{"compound": "cubic VIr3(110) covered by hexagonal MoN(10-10)", "method": "r2SCAN+rVV10", "work of separation [J/m²]": 4.76, "minimum interfacial distance [Å]": 1.84, "work function of MoN minus that of VIr3 [eV]": 0.51}